Simulation summary

1. La0.5Y0.5LuO3/BaZrO3 heterojunction, strained to La0.5Y0.5LuO3 (001): a dielectric-dependent hybrid + spin-orbit coupling (remark: this method failed a lab check: barrier for electrons) conduction band discontinuity ΔE_c (positive if higher in BaZrO3) -1.89 eV
2. MgS/Zn0.375Mg0.625S0.5625Te0.4375 heterojunction, strained to GaAs (110): HSE06 + spin-orbit coupling conduction band discontinuity ΔE_c (positive if higher in Zn0.375Mg0.625S0.5625Te0.4375) -0.145 eV, valence band discontinuity ΔE_v (positive if higher in MgS) -1.88 eV, calculated bandgap of MgS 4.53 eV, calculated bandgap of Zn0.375Mg0.625S0.5625Te0.4375 2.51 eV
3. β-(Al0.25Ga0.75)2O3/β-Al0.75In0.25GaO3 heterojunction, strained to β-(Al0.25Ga0.75)2O3 (010): a dielectric-dependent hybrid + spin-orbit coupling conduction band discontinuity ΔE_c (positive if higher in β-Al0.75In0.25GaO3) 0.0240 eV, calculated bandgap of β-(Al0.25Ga0.75)2O3 5.58 eV, calculated bandgap of β-Al0.75In0.25GaO3 5.61 eV
4. Hg0.5625Zn0.4375S0.4375Se0.5625/Cd0.9375Mg0.0625S on Cd0.9375Mg0.0625S(001): HSE06 + spin-orbit coupling conduction band discontinuity ΔE_c (positive if higher in Cd0.9375Mg0.0625S) 0.562 eV, valence band discontinuity ΔE_v (positive if higher in Hg0.5625Zn0.4375S0.4375Se0.5625) 0.706 eV, calculated bandgap of Hg0.5625Zn0.4375S0.4375Se0.5625 0.963 eV, calculated bandgap of Cd0.9375Mg0.0625S 2.231 eV
5. CdSe/Zn0.5625Mg0.4375Se0.3125Te0.6875 on ZnTe(110): HSE06 + spin-orbit coupling conduction band discontinuity ΔE_c (positive if higher in Zn0.5625Mg0.4375Se0.3125Te0.6875) 1.12 eV, valence band discontinuity ΔE_v (positive if higher in CdSe) -0.343 eV, calculated bandgap of CdSe 1.38 eV, calculated bandgap of Zn0.5625Mg0.4375Se0.3125Te0.6875 2.16 eV
6. Al0.8125Ga0.1875As0.875Sb0.125/AlGaAs (Al fraction 0.25) heterojunction, strained to GaAs (001): HSE06 + spin-orbit coupling conduction band discontinuity ΔE_c (positive if higher in Al0.25Ga0.75As) 0.0531 eV, valence band discontinuity ΔE_v (positive if higher in Al0.8125Ga0.1875As0.875Sb0.125) -0.0527 eV, calculated bandgap of Al0.8125Ga0.1875As0.875Sb0.125 1.62 eV, calculated bandgap of Al0.25Ga0.75As 1.62 eV
7. In0.125Al0.875P/In0.25Al0.5Ga0.25P on In0.125Al0.875P(001): HSE06 + spin-orbit coupling conduction band discontinuity ΔE_c (positive if higher in In0.25Al0.5Ga0.25P) 0.215 eV, valence band discontinuity ΔE_v (positive if higher in In0.125Al0.875P) -0.246 eV, calculated bandgap of In0.125Al0.875P 2.202 eV, calculated bandgap of In0.25Al0.5Ga0.25P 2.170 eV
8. β-Al1.25In0.5Ga0.25O3/β-AlIn0.5Ga0.5O3 heterojunction, strained to β-Ga2O3 (−201): a dielectric-dependent hybrid + spin-orbit coupling conduction band discontinuity ΔE_c (positive if higher in β-AlIn0.5Ga0.5O3) -0.335 eV, calculated bandgap of β-Al1.25In0.5Ga0.25O3 5.586 eV, calculated bandgap of β-AlIn0.5Ga0.5O3 5.128 eV
9. InGaSb (In fraction 0.0625)/InAsSb (Sb fraction 0.125) heterojunction, strained to GaSb (001): HSE06 + spin-orbit coupling conduction band discontinuity ΔE_c (positive if higher in InAs0.875Sb0.125) -0.812 eV, valence band discontinuity ΔE_v (positive if higher in In0.0625Ga0.9375Sb) 0.448 eV, calculated bandgap of In0.0625Ga0.9375Sb 0.499 eV, calculated bandgap of InAs0.875Sb0.125 0.135 eV
10. PbTiO3/KTa0.75Nb0.25O3 on SrTiO3(001): a dielectric-dependent hybrid + spin-orbit coupling (remark: this method failed a lab check: barrier for electrons) conduction band discontinuity ΔE_c (positive if higher in KTa0.75Nb0.25O3) -0.116 eV
11. In0.0625Al0.125Ga0.8125N/AlN on GaN(0001): HSE06 + spin-orbit coupling conduction band discontinuity ΔE_c (positive if higher in AlN) 1.405 eV, calculated bandgap of In0.0625Al0.125Ga0.8125N 3.163 eV, calculated bandgap of AlN 5.080 eV
12. ZnCdSe (Zn fraction 0.375)/ZnMgSe (Zn fraction 0.5625) heterojunction, strained to InP (001): HSE06 + spin-orbit coupling conduction band discontinuity ΔE_c (positive if higher in Zn0.5625Mg0.4375Se) 0.722 eV, valence band discontinuity ΔE_v (positive if higher in Zn0.375Cd0.625Se) 0.305 eV, calculated bandgap of Zn0.375Cd0.625Se 1.62 eV, calculated bandgap of Zn0.5625Mg0.4375Se 2.64 eV
13. Si0.09375Ge0.90625/GaAs0.625P0.375 on Ge(110): HSE06 + spin-orbit coupling (remark: this method failed a lab check: barrier for electrons) conduction band discontinuity ΔE_c (positive if higher in GaAs0.625P0.375) 0.155 eV
14. AlGaN (Al fraction 0.125)/InGaN (In fraction 0.125) heterojunction, strained to GaN (10−10): HSE06 + spin-orbit coupling conduction band discontinuity ΔE_c (positive if higher in In0.125Ga0.875N) -0.422 eV, calculated bandgap of Al0.125Ga0.875N 3.418 eV, calculated bandgap of In0.125Ga0.875N 2.769 eV
15. InAlSb (In fraction 0.875)/In0.25Al0.3125Ga0.4375Sb heterojunction, strained to In0.625Ga0.375Sb (001): HSE06 + spin-orbit coupling conduction band discontinuity ΔE_c (positive if higher in In0.25Al0.3125Ga0.4375Sb) 0.121 eV, valence band discontinuity ΔE_v (positive if higher in In0.875Al0.125Sb) 0.057 eV, calculated bandgap of In0.875Al0.125Sb 0.335 eV, calculated bandgap of In0.25Al0.3125Ga0.4375Sb 0.514 eV
16. AlSb/GaSb heterojunction, strained to GaSb (110): HSE06 + spin-orbit coupling conduction band discontinuity ΔE_c (positive if higher in GaSb) -0.417 eV, valence band discontinuity ΔE_v (positive if higher in AlSb) -0.422 eV, calculated bandgap of AlSb 1.433 eV, calculated bandgap of GaSb 0.593 eV; vs observed: the interface of GaSb with AlSb: conduction band offset = 0.51 eV (in size, (100) face, AlSb on GaSb(100), photoemission), valence band offset = 0.42 eV (in size, AlSb grown on GaSb)
17. In0.0625Al0.6875Ga0.25N/Al0.0625Ga0.9375N on GaN(0001): HSE06 + spin-orbit coupling conduction band discontinuity ΔE_c (positive if higher in Al0.0625Ga0.9375N) -0.531 eV, calculated bandgap of In0.0625Al0.6875Ga0.25N 4.213 eV, calculated bandgap of Al0.0625Ga0.9375N 3.346 eV
18. Si0.9375Ge0.03125Sn0.03125/SiGe (Ge fraction 0.25) heterojunction, strained to Si0.75Ge0.25 (110): HSE06 + spin-orbit coupling conduction band discontinuity ΔE_c (positive if higher in Si0.75Ge0.25) 0.083 eV, valence band discontinuity ΔE_v (positive if higher in Si0.9375Ge0.03125Sn0.03125) -0.073 eV, calculated bandgap of Si0.9375Ge0.03125Sn0.03125 1.025 eV, calculated bandgap of Si0.75Ge0.25 1.035 eV
19. HgZnSe (Hg fraction 0.1875)/ZnSe heterojunction, strained to GaAs (001): HSE06 + spin-orbit coupling conduction band discontinuity ΔE_c (positive if higher in ZnSe) 0.482 eV, valence band discontinuity ΔE_v (positive if higher in Hg0.1875Zn0.8125Se) 0.177 eV, calculated bandgap of Hg0.1875Zn0.8125Se 1.659 eV, calculated bandgap of ZnSe 2.318 eV
20. KNbO3/PbSnO3 heterojunction, strained to SrZrO3 (001): a dielectric-dependent hybrid + spin-orbit coupling (remark: this method failed a lab check: barrier for electrons) conduction band discontinuity ΔE_c (positive if higher in PbSnO3) 0.492 eV
21. GaSb/In0.9375Ga0.0625As0.375P0.625 heterojunction, strained to GaSb (001): HSE06 + spin-orbit coupling conduction band discontinuity ΔE_c (positive if higher in In0.9375Ga0.0625As0.375P0.625) -0.583 eV, valence band discontinuity ΔE_v (positive if higher in GaSb) 0.642 eV, calculated bandgap of GaSb 0.589 eV, calculated bandgap of In0.9375Ga0.0625As0.375P0.625 0.648 eV
22. In0.125Al0.5Ga0.375Sb/In0.125Al0.875As0.375Sb0.625 on InAs(001): HSE06 + spin-orbit coupling conduction band discontinuity ΔE_c (positive if higher in In0.125Al0.875As0.375Sb0.625) -0.098 eV, valence band discontinuity ΔE_v (positive if higher in In0.125Al0.5Ga0.375Sb) 0.393 eV, calculated bandgap of In0.125Al0.5Ga0.375Sb 1.132 eV, calculated bandgap of In0.125Al0.875As0.375Sb0.625 1.427 eV
23. In0.1875Ga0.8125As0.625P0.375/AlAsP (P fraction 0.4375) heterojunction, strained to GaAs (001): HSE06 + spin-orbit coupling conduction band discontinuity ΔE_c (positive if higher in AlAs0.5625P0.4375) -0.123 eV, valence band discontinuity ΔE_v (positive if higher in In0.1875Ga0.8125As0.625P0.375) 0.576 eV, calculated bandgap of In0.1875Ga0.8125As0.625P0.375 1.461 eV, calculated bandgap of AlAs0.5625P0.4375 1.914 eV
24. Sr0.5Pb0.5Hf0.25Sn0.75O3/SrHf0.75Sn0.25O3 on NdScO3(001): a dielectric-dependent hybrid + spin-orbit coupling (remark: this method failed a lab check: barrier for electrons) conduction band discontinuity ΔE_c (positive if higher in SrHf0.75Sn0.25O3) 1.367 eV
25. In0.375Al0.25Ga0.375As/In0.75Ga0.25As0.25P0.75 heterojunction, strained to InP (110): HSE06 + spin-orbit coupling conduction band discontinuity ΔE_c (positive if higher in In0.75Ga0.25As0.25P0.75) -0.038 eV, valence band discontinuity ΔE_v (positive if higher in In0.375Al0.25Ga0.375As) 0.192 eV, calculated bandgap of In0.375Al0.25Ga0.375As 0.955 eV, calculated bandgap of In0.75Ga0.25As0.25P0.75 1.110 eV
26. AlAs0.625Sb0.375/In0.5Al0.5As on In0.5Al0.5As(001): HSE06 + spin-orbit coupling conduction band discontinuity ΔE_c (positive if higher in In0.5Al0.5As) -0.303 eV, valence band discontinuity ΔE_v (positive if higher in AlAs0.625Sb0.375) 0.215 eV, calculated bandgap of AlAs0.625Sb0.375 1.533 eV, calculated bandgap of In0.5Al0.5As 1.444 eV
27. Al0.875Ga0.125As0.0625Sb0.9375/HgZnTe (Hg fraction 0.0625) heterojunction, strained to GaSb (110): HSE06 + spin-orbit coupling (remark: this method failed a lab check: barrier for electrons) conduction band discontinuity ΔE_c (positive if higher in Hg0.0625Zn0.9375Te) -0.041 eV
28. InGaAs (In fraction 0.375)/Al0.875Ga0.125As0.6875Sb0.3125 heterojunction, strained to InP (001): HSE06 + spin-orbit coupling conduction band discontinuity ΔE_c (positive if higher in Al0.875Ga0.125As0.6875Sb0.3125) 0.804 eV, valence band discontinuity ΔE_v (positive if higher in In0.375Ga0.625As) 0.116 eV, calculated bandgap of In0.375Ga0.625As 0.602 eV, calculated bandgap of Al0.875Ga0.125As0.6875Sb0.3125 1.52 eV
29. β-Al1.25Ga0.75O3/β-Ga2O3 on β-Al1.25Ga0.75O3(010): a dielectric-dependent hybrid + spin-orbit coupling conduction band discontinuity ΔE_c (positive if higher in β-Ga2O3) -1.412 eV, calculated bandgap of β-Al1.25Ga0.75O3 6.737 eV, calculated bandgap of β-Ga2O3 5.260 eV
30. InAlP (In fraction 0.75)/InGaP (In fraction 0.9375) heterojunction, strained to GaAs0.625Sb0.375 (001): HSE06 + spin-orbit coupling conduction band discontinuity ΔE_c (positive if higher in In0.9375Ga0.0625P) -0.337 eV, valence band discontinuity ΔE_v (positive if higher in In0.75Al0.25P) -0.127 eV, calculated bandgap of In0.75Al0.25P 1.885 eV, calculated bandgap of In0.9375Ga0.0625P 1.421 eV
31. BiGaO3/KTaO3 heterojunction, strained to BiGaO3 (001): a dielectric-dependent hybrid + spin-orbit coupling (remark: this method failed a lab check: barrier for electrons) conduction band discontinuity ΔE_c (positive if higher in KTaO3) -0.403 eV
32. In0.875Al0.125As/ZnTe on ZnTe(110): HSE06 + spin-orbit coupling (remark: this method failed a lab check: barrier for electrons) conduction band discontinuity ΔE_c (positive if higher in ZnTe) 1.44 eV